DFT results

CHGNet 0.3.0 (machine-learned potential) predicts that Cs3Rb2CuBiSb (R3m) has a volume of the conventional unit cell (hexagonal axes, 24 atoms) of 1037 Å³ and a volume per atom of 43.20 Å³. BLYP predicts that barium ruthenium lead sulfide (Ba$_{2}$RuPbS$_{6}$) (P4/mmm, tetragonal) has a cell volume of 283.7 Å³ and a number of atoms in the cell of 10. SevenNet-l3i5+D3(BJ) (machine-learned potential) predicts that magnesium copper fluoride (MgCu$_{2}$F$_{12}$) (P$\bar{4}$m2, tetragonal) has a cell volume of 205.9 Å³, a number of atoms in the cell of 15 and a volume per atom of 13.73 Å³. PET-OMat-S (machine-learned potential) predicts that hafnium vanadium oxide (HfVO$_{4}$) (P2$_{1}$/c, monoclinic) has a conventional cell volume of 137.9 Å³, a number of atoms in the cell of 12 and a volume per atom of 11.49 Å³. MACE-MPA-0 (machine-learned potential) gives strontium hafnium zirconium oxide (Sr$_{2}$HfZrO$_{6}$) (P4/mcc, tetragonal) a unit cell volume of 283.6 Å³ and a number of formula units Z of 2. SevenNet-l3i5 (machine-learned potential) predicts that HfSiO$_{4}$ (F$\bar{4}$3m, cubic) has a unit cell volume (Z = 4) of 561.2 Å³. DFT-PBE gives HfZrTi$_{2}$Ge$_{4}$Si$_{4}$ (C2, monoclinic) a unit cell volume of 393.1 Å³ and a number of atoms in the cell of 24. DFT-r2SCAN gives Li5SeS2 (C2/m) a unit cell volume of 555.2 Å³ and a number of formula units Z of 4. rVV10 predicts that Kr (P6$_{3}$/mmc, hexagonal) has a volume of the conventional unit cell of 84.48 Å³ and a number of atoms in the cell of 2. PBEsol+D3 gives Cd$_{3}$Se$_{2}$Te (P3m1, trigonal) a unit-cell volume (Z = 2) of 353.0 Å³. DFT-HSE06 gives CaSnTeO6 (P312) a cell volume V (9 atoms) of 121.4 Å³. DFT-r2SCAN predicts that VMo2Rh3 (Cmmm) has a unit cell volume (Z = 4) of 339.4 Å³.